At the r2SCAN meta-GGA level, Pt2NiSi6 (space group #164) shows an electronic density of states near the Fermi level (within about 0.2 eV) of 0.273 states/eV per atom. According to r2SCAN meta-GGA, CaCuSnS2 (space group #6) has an energy relative to competing phases of 41 meV/atom. According to r2SCAN meta-GGA, InAl2As3 (space group Cc) (remark: signs depend on the cell's orientation) has a nonlinear optical coefficient d33 of 54.5 pm/V, a nonlinear optical coefficient d12 of 38.5 pm/V, a nonlinear optical coefficient d11 of -38.3 pm/V, a nonlinear optical coefficient d32 of -26.9 pm/V, a nonlinear optical coefficient d31 of -26.6 pm/V and a nonlinear optical coefficient d13 of 0.72 pm/V. At the r2SCAN meta-GGA level, a (010)-oriented surface of MnGe3O8 (space group #71) shows a surface formation energy of 1.08 J m⁻². According to HSE06 hybrid DFT, CaGa6Se10 (space group #5) has a calculated bandgap of 2.45 eV. According to r2SCAN and HSE06, BaPtIrO6 (space group #149) has a highest electromechanical coupling k² in the thickness-shear mode of 0.9 %, a largest effective transverse piezoelectric coefficient of a clamped film of 0.32 C/m2 and a highest figure of merit for piezoelectric energy harvesting of 0.78 GPa. At the r2SCAN meta-GGA level, PuNi3-type ThFe3 shows a G-modulus of 47 GPa and an elastic modulus of 123 GPa. According to r2SCAN meta-GGA, the (100) surface of AgGaO2 (space group Pna21) has a surface formation energy of 0.99 J m⁻². At the r2SCAN meta-GGA level, YbPtGaAl (space group #62) shows a G-modulus of 42 GPa and an elastic modulus of 110 GPa. According to r2SCAN meta-GGA, NbMn3Ga2C2 (space group #156) has a d_NN(Mn–C) of 2.01 angstrom, a d_NN(Nb–C) of 2.15 angstrom and a d_NN(Mn–Ga) of 2.66 angstrom. At the r2SCAN meta-GGA level, Ba3SrMo4O16 (space group P1) (remark: signs depend on the cell's orientation) shows a 43 component of the linear electro-optic tensor r of 0.13 pm/V, a 51 component of the linear electro-optic tensor r of -0.10 pm/V, a 63 component of the linear electro-optic tensor r of -0.09 pm/V, a 32 component of the linear electro-optic tensor r of 0.09 pm/V, a 13 component of the linear electro-optic tensor r of -0.08 pm/V and a 31 component of the linear electro-optic tensor r of -0.06 pm/V. At the HSE06 hybrid DFT level, Cs2KTbCl6 (space group #225) (remark: 4f levels left out) shows a calculated minimum direct band gap of 6.60 eV.